[MACE-MPA-0+D3(BJ) (machine-learned potential)] trigonal AlIn5N6 (aluminum indium nitride) (P31m): conventional cell volume (Z = 1) = 176.6 Å³, volume per atom = 14.72 Å³
[r²SCAN] tetragonal La-Hf-Nb-Ir compound LaHfNbIr2 (I-4m2): unit cell volume (Z = 2) = 217.8 Å³, volume per atom = 21.78 Å³
[PBE] MnNiO2 (P3m1): volume of the conventional unit cell (12 atoms) = 120.3 Å³
[PBE] Fe7Ni (C2/m): unit-cell volume (16 atoms) = 186.5 Å³, volume per atom = 11.66 Å³
[PBEsol] monoclinic Sr2FeNbO6 (strontium iron niobium oxide) (C2/m) (remark: not the ground state): cell volume V (20 atoms) = 246.5 Å³, volume per atom = 12.33 Å³
[r²SCAN] tetragonal Fe-Co compound FeCo2 (I4/mmm): cell volume V = 67.50 Å³, number of atoms in the cell = 6, volume per atom = 11.25 Å³
[SCAN+rVV10] Ti6PdSn (Pm-3): conventional cell volume = 132.8 Å³, number of formula units Z = 1
[PBE+D4] C15 CaAl2 (Fd-3m): volume of the unit cell = 500.9 Å³, number of atoms in the cell = 24, volume per atom = 20.87 Å³
[r²SCAN] orthorhombic Zr3CuO (zirconium copper oxide) (Cmcm): conventional cell volume = 328.6 Å³, number of formula units Z = 4
[PBE] G-phase Ta6Fe16Si7 (Fm-3m): unit cell volume (Z = 4) = 1402 Å³
[r²SCAN] orthorhombic Nb3ZnN (niobium zinc nitride) (Cmcm): unit-cell volume = 288.8 Å³, number of atoms in the cell = 20
[r²SCAN] trigonal Ni-Sn-Al compound Ni7SnAl4 (P-3m1): cell volume = 146.3 Å³, number of formula units Z = 1
[r²SCAN] monoclinic P3 Sb1 Sn2 Zn2 (C2): unit cell volume (16 atoms) = 393.5 Å³
[r²SCAN] orthorhombic Pt1 Se1 Te1 (Pmn21): volume of the conventional unit cell = 140.6 Å³, number of formula units Z = 2
[PBE+U] KLuFe6O8 (R-3): unit cell volume (hexagonal axes) = 592.8 Å³, number of atoms in the cell = 48
[PBE+D3(BJ)] tetragonal As1 Ca3 O7 Ta1 (I4mm): cell volume V = 328.1 Å³, number of atoms in the cell = 24
[PET-OMat-S (machine-learned potential)] Y3IrNi2Al3 (P-62m): cell volume = 168.4 Å³, number of atoms in the cell = 9
[r²SCAN+rVV10] orthorhombic MgSeO3·H2O (Pmn21): unit cell volume = 190.6 Å³, number of formula units Z = 2
[Stillinger-Weber (force field)] Zn3Hg2S4Se (I-4m2): conventional cell volume (20 atoms) = 445.6 Å³
[PBEsol] trigonal Ca1 O8 S2 Sr1 (P-3m1): unit cell volume = 176.6 Å³, number of formula units Z = 1, volume per atom = 14.72 Å³
[SevenNet-0 (machine-learned potential)] tetragonal Mg-Ir compound MgIr8 (I4/mmm): unit-cell volume = 267.8 Å³, number of atoms in the cell = 18
[MACE-MPA-0 (machine-learned potential)] rhombohedral CuZnO2 (copper zinc oxide) (R3m): volume of the conventional unit cell (hexagonal axes, Z = 3) = 145.3 Å³
[PET-OMAD-S (machine-learned potential)] orthorhombic C5 N1 Nb8 (Cmmm): unit cell volume (Z = 2) = 342.4 Å³
[PBE] GaP (gallium phosphide): unit cell volume (Z = 4) = 168.4 Å³
[SevenNet-l3i5 (machine-learned potential)] tetragonal B1 Ba1 Cu1 La1 O5 (P4bm): volume of the unit cell (18 atoms) = 240.6 Å³
[SevenNet-0+D3(BJ) (machine-learned potential)] hexagonal Y2InGaO6 (yttrium indium gallium oxide) (P-6m2): cell volume = 135.2 Å³, number of formula units Z = 1
[PBEsol] cubic Cd-Rh-In compound CdRh2In (Fm-3m): cell volume V (Z = 4) = 256.0 Å³
[PBEsol+U] tetragonal YOF: cell volume = 78.74 Å³, number of formula units Z = 2, volume per atom = 13.12 Å³
[r²SCAN] LaIr2P2 (P4/nmm): unit cell volume (10 atoms) = 170.1 Å³
[r²SCAN] cubic MoC (molybdenum carbide) (F-43m): cell volume = 102.4 Å³, number of atoms in the cell = 8
[r²SCAN] cubic Ni-In-Ga compound Ni3In3Ga4 (Im-3m): volume of the conventional unit cell (Z = 4) = 664.8 Å³
[HSEsol] tetragonal La-Co-Zn-Ga compound LaCoZnGa2 (I-4m2): unit cell volume (10 atoms) = 187.6 Å³